DFT results

We ran r²SCAN+rVV10 on Na2UTiTe4 in P2/m and found that its cell volume V is 236.7 Å³ and its number of atoms in the cell is 8.

When Cu5AgSe in P4/mmm, No. 123 is calculated with SG4, the cell volume V (7 atoms) is 97.41 Å³ and the volume per atom is 13.92 Å³.

We ran r²SCAN on Mo2RuAl4B2 in Cmmm, No. 65 and found that its cell volume V is 221.2 Å³ and its number of formula units Z is 2.

We ran r²SCAN+rVV10 on Ba2Ge2Te5 in Pna21, No. 33 and found that its cell volume V is 1236 Å³ and its number of formula units Z is 4.

We ran PBEsol on Ca2Cu in Pnma and found that its cell volume V (Z = 4) is 332.5 Å³.

When Chevrel-phase Mo6PbS8 is calculated with SevenNet-0 (machine-learned potential), the cell volume V (hexagonal axes) is 864.8 Å³ and the number of formula units Z is 3.

We ran r²SCAN+U on spinel zinc indate and found that its cell volume V is 711.2 Å³ and its number of atoms in the cell is 56.

When Hg4S3Te in P3m1, No. 156 is calculated with PET-OMAD-S (machine-learned potential), the cell volume V is 219.5 Å³ and the number of formula units Z is 1.

When Co2NiTe6 in P-31m, No. 162 is calculated with LDA, the cell volume V is 190.2 Å³ and the number of formula units Z is 1.

We ran PBEsol on Ru3Ir in P63/mmc and found that its cell volume V (Z = 2) is 107.8 Å³ and its volume per atom is 13.47 Å³.

We ran PBEsol on CuS (copper monosulfide) in F-43m, No. 216 and found that its cell volume V is 134.9 Å³, its number of atoms in the cell is 8 and its volume per atom is 16.87 Å³.

When Mg3BiI3 in Pm is calculated with LDA, the cell volume V is 260.9 Å³, the number of formula units Z is 1 and the volume per atom is 37.27 Å³.

We ran PET-MAD-S 1.6 (machine-learned potential) on AlNb2W3 in P4/mmm, No. 123 and found that its cell volume V (6 atoms) is 98.43 Å³ and its volume per atom is 16.41 Å³.

When IrNiSi2 in Pmc21, No. 26 is calculated with MACE-MPA-0 (machine-learned potential), the cell volume V (8 atoms) is 106.4 Å³.

When NpAs2 (neptunium diarsenide) in P4/nmm, No. 129 is calculated with PBEsol, the cell volume V is 120.8 Å³ and the number of atoms in the cell is 6.

When Ba2SrCaS4 in Cmmm, No. 65 is calculated with GAM, the cell volume V is 485.5 Å³ and the number of formula units Z is 2.

We ran r²SCAN on Fe4Ir5Zn in P4/mmm and found that its cell volume V (Z = 1) is 134.0 Å³.

We ran AM05 on Cs5P5Se12 in P-4, No. 81 and found that its cell volume V (44 atoms) is 1544 Å³.

We ran r²SCAN on InGaTe2 in Cm and found that its cell volume V is 517.1 Å³, its number of atoms in the cell is 16 and its volume per atom is 32.32 Å³.

When Sr4SnRu3O12 in P21/c is calculated with r²SCAN, the cell volume V (40 atoms) is 496.8 Å³ and the volume per atom is 12.42 Å³.

When Cs4MnGe3Br12 in Im-3m, No. 229 is calculated with r²SCAN+U+rVV10, the cell volume V (40 atoms) is 1308 Å³.

When GdMnCl6 in C2 is calculated with r²SCAN+U+rVV10, the cell volume V is 422.2 Å³ and the number of formula units Z is 2.

We ran SevenNet-0 (machine-learned potential) on ScPtIn2 in I4/mmm, No. 139 (remark: doubtful: it relaxed to a cell whose proportions differ from the given one's by over 8%) and found that its cell volume V is 341.4 Å³ and its number of formula units Z is 4.

When HfWN in P4/nmm, No. 129 is calculated with PBEsol, the cell volume V (Z = 2) is 78.15 Å³.